DFT results

Sr₂ZnAs₂ (Cmc2₁, #36), hole carriers; r2SCAN with spin–orbit coupling (remark: The undoped crystal's own electrons and holes change the coefficient by 10 μV/K or more up to 10¹⁸ per cm³ at 900 K, and the second set's often at heavier doping and lower temperature too. Those values hang on the gap, and on giving electrons and holes the same relaxation time. r2SCAN usually makes a gap too narrow. HSE06 gives these bands a gap of 1.12 eV); maximum PF/τ at 300 K with a Seebeck coefficient of at least 100 μV/K in magnitude 3.4 ×10¹⁰ W/(m K² s)
antiperovskite Dy₃AlC, hole carriers; r2SCAN with spin–orbit coupling (remark: The undoped crystal's own electrons and holes change the coefficient by 10 μV/K or more up to 10²⁰ per cm³ at 300 K, up to 10²¹ at 600 K and up to 10²¹ at 900 K, and the second set's often at heavier doping and lower temperature too. Those values, of which some even have their sign reversed, hang on the overlap, and on giving electrons and holes the same relaxation time. r2SCAN can close a real gap. In the DFT code and without spin-orbit coupling, HSE06 gives these bands no gap); maximum PF/τ at 300 K 9.5 ×10¹⁰ W/(m K² s); maximum PF/τ at 600 K 26 ×10¹⁰ W/(m K² s); maximum PF/τ at 900 K 26 ×10¹⁰ W/(m K² s)
Ag2SnTe2Se (Cmc21), holes; HSE06 with spin–orbit coupling; maximum PF/τ at 300 K with a Seebeck coefficient of at least 100 μV/K in magnitude 6.7 ×10¹⁰ W/(m K² s)
BeZnGe2As4 (I-42m), electrons; HSE06 with spin–orbit coupling; maximum PF/τ at 300 K 3.1 ×10¹⁰ W/(m K² s); maximum PF/τ at 600 K 12 ×10¹⁰ W/(m K² s); maximum PF/τ at 900 K 26 ×10¹⁰ W/(m K² s)
CuGaSiSe₄ (I-4, #82), CB electrons; r2SCAN with spin–orbit coupling; maximum PF/τ at 300 K 6.2 ×10¹⁰ W/(m K² s); maximum PF/τ at 600 K 21 ×10¹⁰ W/(m K² s); maximum PF/τ at 900 K 39 ×10¹⁰ W/(m K² s)
Ba2MgF6 (I4/mmm), electrons; r2SCAN with spin–orbit coupling; maximum PF/τ at 300 K 3.5 ×10¹⁰ W/(m K² s); maximum PF/τ at 900 K 21 ×10¹⁰ W/(m K² s)
Sr₂ScNbO₆ (C2/m, #12), hole carriers; HSE06 with spin–orbit coupling; maximum PF/τ at 300 K 26 ×10¹⁰ W/(m K² s); maximum PF/τ at 600 K 52 ×10¹⁰ W/(m K² s); maximum PF/τ at 900 K 64 ×10¹⁰ W/(m K² s)
LaCuSe₂ (P2₁/c, #14), hole carriers; r2SCAN with spin–orbit coupling; maximum PF/τ at 300 K with a Seebeck coefficient of at least 100 μV/K in magnitude 3.4 ×10¹⁰ W/(m K² s); maximum PF/τ at 600 K with a Seebeck coefficient of at least 100 μV/K in magnitude 13 ×10¹⁰ W/(m K² s)